Calculated properties

## YTaSi (space group I4/mmm)
r²SCAN results
magnetic moment: 0.00 μB per formula unit

## TlNpS<sub>2</sub>F (space group P2<sub>1</sub>/m)
r2SCAN+rVV10 results
magnetic moment per formula unit: 3.0 μB

## Li2PtAl (space group F-43m)
r²SCAN results
net moment per formula unit: 0.00 μB

## TiCrMnAl (space group F-43m)
r²SCAN results
remark: doubtful
net moment per formula unit: 3.95 μB

## γ-Cu<sub>2</sub>V<sub>2</sub>O<sub>7</sub>
r2SCAN+U results
magnetic moment per formula unit: 0.00 μB

## CsRbPb<sub>2</sub>Br<sub>6</sub> (space group Pm)
r²SCAN results
net moment: 0.00 μB/formula unit

## Ga<sub>2</sub>HfCl<sub>6</sub> (space group Fm-3m)
r2SCAN+rVV10 results
net magnetic moment: 0.00 μB per formula unit

## Ti6IrAu (space group Pm-3)
r²SCAN results
net moment per formula unit: 0.97 μB

## CuAu<sub>3</sub>Ga<sub>3</sub>AlTe<sub>8</sub> (space group P2)
r2SCAN+rVV10 results
magnetic moment per formula unit: 0.00 μB

## LuPt2Si (space group Pnma)
r²SCAN results
total spin moment: 0.00 μB per formula unit

## K<sub>2</sub>Ga<sub>4</sub>O<sub>7</sub> (space group P-31m)
r²SCAN results
total magnetic moment: 0.00 μB per formula unit

## Se<sub>9</sub>S<sub>2</sub> (space group C2)
HSE results
magnetic moment: 0.00 μB/formula unit